{"formula": "tetragonal VRu3Ga2", "sg": "No. 123", "xc": "r²SCAN", "volume-normalised absorption cross-section of a small spherical particle in water over 400–700 nm [μm²/μm³]": 8.3, "volume-normalised absorption cross-section of a small spherical particle in water over 700–1350 nm [μm²/μm³]": 4.1}